[r2SCAN] Ag2ScInO4 (P-3m1): electron density-of-states effective mass = 0.41 m0, effective density of states at the conduction band edge at 300 K = 6.5e+18 cm^-3, splitting between the lowest and second-lowest conduction bands = 2.09 eV, m_h* = 1.2 m0, density of states effective mass of holes = 5.6 m0, 300 K effective density of valence-band states N_V = 3.3e+20 cm^-3
[r2SCAN with spin–orbit coupling] SrSnS3 (Pnma), electrons as charge carriers (remark: The undoped crystal's own electrons and holes change the coefficient by 10 μV/K or more up to 10¹⁸ per cm³ at 900 K, and the second set's often at heavier doping and lower temperature too. Those values hang on the gap, and on giving electrons and holes the same relaxation time. r2SCAN usually makes a gap too narrow. HSE06 gives these bands a gap of 1.61 eV): 600 K Seebeck coefficient when doped to 1e+18 carriers per cubic centimeter = -615 μV K⁻¹, 600 K Seebeck coefficient when doped to 1e+19 carriers per cubic centimeter = -418 μV K⁻¹, 600 K Seebeck coefficient when doped to 1e+20 carriers per cubic centimeter = -226 μV K⁻¹, 600 K Seebeck coefficient when doped to 1e+21 carriers per cubic centimeter = -69 μV K⁻¹
[r2SCAN] (001)-oriented CuV12O30 surface (C2/m): work function φ = 5.2 eV
[r2SCAN] Pd4CuAg (P4/mmm): bulk modulus B_0 = 165 GPa
[r2SCAN] ScTiCo (P-62m): G = 28.2 GPa, tensile modulus = 78.4 GPa, ν = 0.39, ρ = 5.13 g cm⁻³, bulk modulus = 117 GPa, elastic anisotropy index Aᵁ = 0.78
[r2SCAN+U] RaCu3O4 (Cmmm): magnetization M = 0.0 μ_B/atom
[r2SCAN] YAuOTe (Cmme): bulk modulus B_0 = 83 GPa
[r2SCAN] HfZrMoAu (P4mm): perceptual lightness L* = 76, color coordinate a* = 0.00, b* (CIELAB color) = 0.00, chroma in the CIE L*a*b* colour space = 0.00
[r2SCAN] CaMg2P2 (P-3m1): centroid of the Ca-projected phonon DOS = 166 cm^-1, centroid of the Mg-projected phonon DOS = 254 cm^-1, centroid of the P-projected phonon DOS = 250 cm^-1
[r2SCAN+U shifted to the HSE06 gap] SrNiCo2F8 (P2/m): refractive index extrapolated to infinite wavelength = 1.52, ε_∞ = 2.30, refractive index at 589 nm = 1.53, optical anisotropy Δn in the long-wavelength limit = 0.028, birefringence Δn at 589 nm = 0.029, ν_d = 68
[r2SCAN] CsK2CoH6 (R-3): d_NN(Co–H) = 1.55 Å, d_NN(K–H) = 2.66 Å, d_NN(Cs–H) = 2.86 Å
[r2SCAN] La2Ag4ZnAl3 (P-4m2): modulus of the zinc nuclear quadrupole coupling e²Qq/h = 3.85 MHz, highest Zn NQR frequency = 1.15 MHz